P in place of Ge at the interface of Y3Ge5(0001) on Ge(111), 1.2×10¹⁴ per cm² / HSE06 (remark: the Fermi level reaches a band edge; a coarse k-mesh; an idealized interface; the same calculation in r2SCAN failed its lab check) / shift of the electron barrier (doped less clean): -0.07 eV